Simulation summary

Ca2LaNbO6 (space group R3) / r2SCAN meta-GGA / single-axis rms displacement u_rms (Ca, 0 K) 0.047 Å / single-axis rms displacement u_rms (La, 0 K) 0.036 Å / single-axis rms displacement u_rms (Nb, 0 K) 0.033 Å / single-axis rms displacement u_rms (O, 0 K) 0.059 Å
GeNiO4Zn (space group P4_122) / r²SCAN+U / single-axis rms displacement u_rms (Zn, 0 K) 0.040 Å / single-axis rms displacement u_rms (Ni, 0 K) 0.037 Å / single-axis rms displacement u_rms (Ge, 0 K) 0.033 Å / single-axis rms displacement u_rms (O, 0 K) 0.050 Å
platinum(II) nitrate (space group P2_1/c) / r²SCAN+rVV10 / single-axis rms displacement u_rms (Pt, 0 K) 0.032 Å / single-axis rms displacement u_rms (N, 0 K) 0.052 Å / single-axis rms displacement u_rms (O, 0 K) 0.063 Å
MgZr4N5 (space group I4/m) / r2SCAN meta-GGA / single-axis rms displacement u_rms (Mg, 0 K) 0.050 Å / single-axis rms displacement u_rms (Zr, 0 K) 0.032 Å / single-axis rms displacement u_rms (N, 0 K) 0.051 Å
ordered Mg0.25Zn0.75O (space group Pmn2_1) / r2SCAN meta-GGA / single-axis rms displacement u_rms (Mg, 0 K) 0.050 Å / single-axis rms displacement u_rms (Zn, 0 K) 0.043 Å / single-axis rms displacement u_rms (O, 0 K) 0.054 Å
Ag2PdPt3S8 (space group P2/m) / r2SCAN meta-GGA / single-axis rms displacement u_rms (Ag, 0 K) 0.047 Å / single-axis rms displacement u_rms (Pd, 0 K) 0.033 Å / single-axis rms displacement u_rms (Pt, 0 K) 0.029 Å / single-axis rms displacement u_rms (S, 0 K) 0.047 Å
AgCrO4Pd (space group Imma) / r²SCAN+U / single-axis rms displacement u_rms (Ag, 0 K) 0.042 Å / single-axis rms displacement u_rms (Pd, 0 K) 0.030 Å / single-axis rms displacement u_rms (Cr, 0 K) 0.037 Å / single-axis rms displacement u_rms (O, 0 K) 0.052 Å
FeGa (space group R-3m) / r2SCAN meta-GGA / single-axis rms displacement u_rms (Fe, 0 K) 0.042 Å / single-axis rms displacement u_rms (Ga, 0 K) 0.044 Å
rooseveltite (bismuth arsenate) / r2SCAN meta-GGA / single-axis rms displacement u_rms (Bi, 0 K) 0.034 Å / single-axis rms displacement u_rms (As, 0 K) 0.036 Å / single-axis rms displacement u_rms (O, 0 K) 0.062 Å
Gd4O9Sr3 (space group R3) / r2SCAN meta-GGA / single-axis rms displacement u_rms (Sr, 0 K) 0.042 Å / single-axis rms displacement u_rms (Gd, 0 K) 0.031 Å / single-axis rms displacement u_rms (O, 0 K) 0.063 Å
barium nickel pyrophosphate (space group P-1) / r²SCAN+U / single-axis rms displacement u_rms (Ba, 0 K) 0.038 Å / single-axis rms displacement u_rms (Ni, 0 K) 0.042 Å / single-axis rms displacement u_rms (P, 0 K) 0.041 Å / single-axis rms displacement u_rms (O, 0 K) 0.059 Å
defect chalcopyrite cadmium indium telluride / r²SCAN+rVV10 / single-axis rms displacement u_rms (Cd, 0 K) 0.048 Å / single-axis rms displacement u_rms (In, 0 K) 0.044 Å / single-axis rms displacement u_rms (Te, 0 K) 0.043 Å
HoPtSn (space group P-62m) / r2SCAN meta-GGA / single-axis rms displacement u_rms (Ho, 0 K) 0.034 Å / single-axis rms displacement u_rms (Pt, 0 K) 0.033 Å / single-axis rms displacement u_rms (Sn, 0 K) 0.034 Å
lanthanum oxycarbonate (space group C2/c) / r2SCAN meta-GGA / single-axis rms displacement u_rms (La, 0 K) 0.032 Å / single-axis rms displacement u_rms (C, 0 K) 0.052 Å / single-axis rms displacement u_rms (O, 0 K) 0.063 Å
FeB-type PtY / r2SCAN meta-GGA / single-axis rms displacement u_rms (Y, 0 K) 0.039 Å / single-axis rms displacement u_rms (Pt, 0 K) 0.034 Å
ordered In0.125Ga0.875As (space group F-43m) / r2SCAN meta-GGA / single-axis rms displacement u_rms (In, 0 K) 0.040 Å / single-axis rms displacement u_rms (Ga, 0 K) 0.043 Å / single-axis rms displacement u_rms (As, 0 K) 0.040 Å
americium oxybromide (space group P4/nmm) / r²SCAN+rVV10 / single-axis rms displacement u_rms (Am, 0 K) 0.030 Å / single-axis rms displacement u_rms (O, 0 K) 0.056 Å / single-axis rms displacement u_rms (Br, 0 K) 0.047 Å
lead sesquioxide (space group P2_1/c) / r2SCAN meta-GGA / single-axis rms displacement u_rms (Pb, 0 K) 0.033 Å / single-axis rms displacement u_rms (O, 0 K) 0.063 Å
cesium hexafluorostannate (space group P-3m1) / r2SCAN meta-GGA / single-axis rms displacement u_rms (Cs, 0 K) 0.048 Å / single-axis rms displacement u_rms (Sn, 0 K) 0.040 Å / single-axis rms displacement u_rms (F, 0 K) 0.074 Å
AgAlCd2S4 (space group I-42m) / r2SCAN meta-GGA / single-axis rms displacement u_rms (Ag, 0 K) 0.055 Å / single-axis rms displacement u_rms (Cd, 0 K) 0.047 Å / single-axis rms displacement u_rms (Al, 0 K) 0.052 Å / single-axis rms displacement u_rms (S, 0 K) 0.053 Å
La2CuSnO6 (space group P21/m) / r2SCAN meta-GGA / single-axis rms displacement u_rms (La, 0 K) 0.034 Å / single-axis rms displacement u_rms (Cu, 0 K) 0.040 Å / single-axis rms displacement u_rms (Sn, 0 K) 0.030 Å / single-axis rms displacement u_rms (O, 0 K) 0.059 Å